La$_{2}$Nb$_{3}$O$_{8}$S$_{2}$ (Pnnm) by DFT-r2SCAN => calculated min. direct gap 0.80 eV
MgCd$_{2}$ZnTe$_{4}$ (I$\bar{4}$), $\mathrm{H_{i}}$ defect by r2SCAN+rVV10 with HSE06 band edges => ε(+/−) − E$_{v}$ 1.10 eV, E$_{c}$ − ε(+/−) 1.04 eV